crystal & symmetry & functional & result \\
\hline
CaCd2As2 & P-3m1 & DFT-r2SCAN & avg. on-site spring constant k of Ca 55 N/m; avg. on-site spring constant k of Cd 73 N/m; avg. on-site spring constant k of As 103 N/m \\
Y2CoGeO6 & P21/c & r2SCAN+U & avg. on-site spring constant k of Y 226 N/m; avg. on-site spring constant k of Co 186 N/m; avg. on-site spring constant k of Ge 417 N/m; avg. on-site spring constant k of O 199 N/m \\
double perovskite Sr$_{2}$InTaO$_{6}$ & - & DFT-r2SCAN & avg. on-site spring constant k of Sr 107 N/m; avg. on-site spring constant k of In 285 N/m; avg. on-site spring constant k of Ta 498 N/m; avg. on-site spring constant k of O 187 N/m \\
cesium gallium titanium oxide (CsGaTiO$_{4}$) & Cm, monoclinic & DFT-r2SCAN & avg. on-site spring constant k of Cs 26 N/m; avg. on-site spring constant k of Ga 372 N/m; avg. on-site spring constant k of Ti 594 N/m; avg. on-site spring constant k of O 237 N/m \\
Rh-Hg compound RhHg$_{2}$ & P4/mmm, tetragonal & DFT-r2SCAN & avg. on-site spring constant k of Rh 148 N/m; avg. on-site spring constant k of Hg 107 N/m \\
silver palladium oxide (Ag$_{2}$PdO$_{2}$) & Immm, orthorhombic & DFT-r2SCAN & avg. on-site spring constant k of Ag 78 N/m; avg. on-site spring constant k of Pd 315 N/m; avg. on-site spring constant k of O 148 N/m \\
sodium hexachlororhodate(III) & P$\bar{3}$1c, trigonal & DFT-r2SCAN & avg. on-site spring constant k of Na 34 N/m; avg. on-site spring constant k of Rh 317 N/m; avg. on-site spring constant k of Cl 81 N/m \\
sodium calcium iodide (Na$_{6}$CaI$_{8}$) & Fm$\bar{3}$m, cubic & r2SCAN+rVV10 & avg. on-site spring constant k of Na 24 N/m; avg. on-site spring constant k of Ca 68 N/m; avg. on-site spring constant k of I 37 N/m \\